Simulation summary

tetragonal Au₂MgMn (space group No. 123) by r2SCAN meta-GGA -> plasma energy ħω_p 7.40 eV, root mean square (RMS) electron velocity on the Fermi surface 10.1 ×10⁵ m/s, λ × ρ0 9.75 ×10⁻¹⁶ Ω m², minimum unscreened plasma frequency 7.26 eV, maximum plasma frequency 7.68 eV, resistivity × MFP along the best axis 9.01 ×10⁻¹⁶ Ω m²
V4W2Al3 (space group P-1) by r2SCAN meta-GGA -> plasma energy ħω_p 3.00 eV, root mean square (RMS) electron velocity on the Fermi surface 3.03 ×10⁵ m/s, λ × ρ0 18.1 ×10⁻¹⁶ Ω m², minimum unscreened plasma frequency 2.62 eV, maximum plasma frequency 3.31 eV, resistivity × MFP along the best axis 15.0 ×10⁻¹⁶ Ω m²